Calculations on orthorhombic CoHfNiPt [Pmmm] with r2SCAN yield an ε″ (interband, 3 eV) of 24 and an ε″ (interband, 5 eV) of 7.6.
Calculations on orthorhombic BiSc₄Se₂ [Cmcm] with r2SCAN yield an ε″ (interband, 0.5 eV) of 64, an ε″ (interband, 0.75 eV) of 37, an ε″ (interband, 1 eV) of 21, an ε″ (interband, 1.25 eV) of 18, an ε″ (interband, 1.5 eV) of 16 and an ε″ (interband, 2 eV) of 11.
Calculations on cubic Ir₇Zn [Fm-3m] with r2SCAN yield an ε″ (interband, 0.5 eV) of 162, an ε″ (interband, 0.75 eV) of 89, an ε″ (interband, 1 eV) of 61, an ε″ (interband, 1.25 eV) of 47, an ε″ (interband, 1.5 eV) of 39 and an ε″ (interband, 2 eV) of 29.
Calculations on tetragonal Ca₂IrNPt [P4/mmm] with r2SCAN yield an ε″ (interband, 3 eV) of 6.7 and an ε″ (interband, 5 eV) of 4.2.